First-principles data

Within r²SCAN, the Mössbauer hyperfine parameters of 155Gd in orthorhombic Gd3VO7 (space group C222_1) is found to have an average Mössbauer isomer shift (IS) referenced to a source in a matrix of SmPd3 of 0.51 mm/s.